Calculated properties

Q: What does r²SCAN+rVV10 give for cubic Pr7UN8 [Fm-3m]?
A: The volume of the unit cell (64 atoms) is 1089 Å³.

Q: What does PBEsol give for zincblende zinc sulphide?
A: The unit-cell volume (8 atoms) is 153.9 Å³.

Q: What does r²SCAN+rVV10 give for hexagonal Sn (tin) [P6/mmm]?
A: The volume of the conventional unit cell is 27.04 Å³ and the number of atoms in the cell is 1.

Q: What does r²SCAN give for LaIrGe [I41md]?
A: The unit cell volume (12 atoms) is 272.4 Å³ and the volume per atom is 22.70 Å³.

Q: What does r²SCAN give for monoclinic Ti3Co2Ni2Zn [Cm] (remark: doubtful)?
A: The cell volume is 206.8 Å³ and the number of formula units Z is 2.

Q: What does r²SCAN give for triclinic CsHg2(NO3)2 [P-1]?
A: The cell volume (Z = 1) is 224.5 Å³.

Q: What does r²SCAN+U+rVV10 give for tetragonal Cs2MnBr5 [P4/mmm]?
A: The cell volume V is 296.5 Å³, the number of formula units Z is 1 and the volume per atom is 37.06 Å³.

Q: What does MEAM (force field) give for orthorhombic MnFe2Co [Cmmm]?
A: The unit cell volume (Z = 2) is 93.58 Å³ and the volume per atom is 11.70 Å³.

Q: What does PBEsol give for orthorhombic InGaAl10Sb2As10 [Fmm2]?
A: The cell volume V (Z = 4) is 2329 Å³.

Task: estimate the r²SCAN result for cubic Sr2FeRuO6 [Fm-3m].
Answer: volume of the unit cell 485.5 Å³ and number of formula units Z 4

Task: estimate the r²SCAN result for tetragonal CaAuGa6 [P4/mmm].
Answer: unit cell volume (8 atoms) 156.0 Å³

Q: What does r²SCAN give for monoclinic RbAgTl2BrCl3 [Pm]?
A: The unit cell volume (Z = 1) is 263.3 Å³ and the volume per atom is 32.91 Å³.